DFT (r2SCAN) gives LaRhPdP₂ (lanthanum rhodium palladium phosphide) (No. 129) a nearest-neighbour bond length d(Pd–P) of 2.42 Å, a nearest-neighbour bond length d(Rh–P) of 2.46 Å and a nearest-neighbour bond length d(La–P) of 3.20 Å.